Calculated properties

When tetragonal Ni<sub>4</sub>PdZn<sub>5</sub> (P4/mmm) is calculated with r2SCAN meta-GGA, the calculated band gap is 0.00 eV. When trigonal K<sub>9</sub>O<sub>2</sub>Br<sub>3</sub>F (P-3m1) is calculated with r²SCAN+rVV10, the mean Bader basin volume (K) is 23.4 Å³, the mean Bader basin volume (O) is 21.0 Å³, the mean Bader basin volume (Br) is 52.4 Å³ and the mean Bader basin volume (F) is 18.5 Å³. We ran r2SCAN meta-GGA on monoclinic Ba<sub>2</sub>AlH<sub>7</sub> (C2/c) and found that its distance to the next valence band is 0.00 eV. We ran r²SCAN + SOC on orthorhombic La<sub>2</sub>MnRh<sub>2</sub> (Immm) and found that its orbital moments (spins along c, Rh) is 0.001 μB. We ran r²SCAN+rVV10 on monoclinic Rb<sub>2</sub>NpSnSe<sub>4</sub> (P2/m) and found that its nearest neighbours (Np–Se) is 2.80 Å, its nearest neighbours (Sn–Se) is 2.99 Å and its nearest neighbours (Rb–Se) is 3.36 Å. We ran r²SCAN+D4+SOC on monoclinic C<sub>3</sub>BrN (P2<sub>1</sub>/m) and found that its volume is 18.8 Å³ per atom. When orthorhombic La<sub>5</sub>As<sub>4</sub>P (Immm) is calculated with r²SCAN+rVV10, the nearest neighbours (La–P) is 3.04 Å and the nearest neighbours (La–As) is 3.07 Å. We ran r²SCAN+U on hexagonal strontium nickelate (SrNiO<sub>3</sub>) (P6<sub>3</sub>mc) and found that its nearest neighbours (Ni–O) is 1.86 Å and its nearest neighbours (Sr–O) is 2.68 Å. When monoclinic PbOsBr<sub>6</sub> (C2/c) is calculated with r²SCAN+rVV10, the nearest neighbours (Os–Br) is 2.45 Å and the nearest neighbours (Pb–Br) is 3.09 Å. When electrons as charge carriers in monoclinic YCo<sub>3</sub>O<sub>6</sub> (C2/m) is calculated with HSE06 + SOC, the Seebeck coefficient at 900 K (doping 1e+18 per cm³) is -827 μV/K, the Seebeck coefficient at 900 K (doping 1e+19 per cm³) is -629 μV/K, the Seebeck coefficient at 900 K (doping 1e+20 per cm³) is -431 μV/K and the Seebeck coefficient at 900 K (doping 1e+21 per cm³) is -238 μV/K. When cubic TaFe<sub>4</sub>Au (F-43m) is calculated with r2SCAN meta-GGA, the sizes of spin moments (with spin-orbit coupling, Ta) is 0.80 μB, the sizes of spin moments (with spin-orbit coupling, Fe) is 2.60 μB and the net spin moment (with spin-orbit coupling) is 8.91 μB per formula unit. When tetragonal LaAgOSe (P4/nmm) is calculated with DFT (PBEsol), the bulk modulus is 78 GPa.